r2SCAN+rVV10 run on Rb₂AcUS₄ in P2/m finished: formation energy from the elements = -1.96 eV per atom